* Y5PSe4 (space group I4/mmm, tetragonal): r²SCAN perceptual lightness L* 60, color coordinate a* 21, CIE b* 27, C* 35
* hafnium zirconium phosphide (Hf2ZrP) (space group Cmcm, orthorhombic): r²SCAN perceptual lightness L* 77, color coordinate a* 1, CIE b* 5, C* 5
* intermetallic SrAg8In4 (space group I4/mmm, tetragonal): r²SCAN perceptual lightness L* 89, color coordinate a* 2, CIE b* 5, C* 5
* intermetallic Rh2AuZn8 (space group C2/m, monoclinic): r²SCAN perceptual lightness L* 79, color coordinate a* 1, CIE b* 6, C* 6
* intermetallic Hf3Fe2Rh (space group P4/mmm, tetragonal): r²SCAN perceptual lightness L* 75, color coordinate a* 1, CIE b* 2, C* 2
* intermetallic Au4Zn2Sn3 (space group C2/m, monoclinic): r²SCAN perceptual lightness L* 89, color coordinate a* 1, CIE b* 0.00, C* 1
* nickel antimonide (Ni5Sb) (space group Cmmm, orthorhombic): r²SCAN perceptual lightness L* 83, color coordinate a* -1, CIE b* 6, C* 6
* intermetallic Ca2Pt2Zn15 (space group R-3m, rhombohedral): r²SCAN perceptual lightness L* 86, color coordinate a* 2, CIE b* 4, C* 5
* intermetallic DyNiGa (space group Pnma, orthorhombic): r²SCAN perceptual lightness L* 78, color coordinate a* 1, CIE b* 7, C* 7
* intermetallic YSc2Zn2 (space group Cmcm, orthorhombic): r²SCAN perceptual lightness L* 76, color coordinate a* 0.00, CIE b* 3, C* 3
* intermetallic Co2Al3 (space group I4/mmm, tetragonal): r²SCAN perceptual lightness L* 74, color coordinate a* -2, CIE b* 0.00, C* 2
* cubic perovskite SrTaO3: r²SCAN perceptual lightness L* 62, color coordinate a* 14, CIE b* 39, C* 42